With LDA, we obtain for tetragonal CsHBr2 [I4/mcm] a cell volume V (Z = 4) of 493.6 Å³.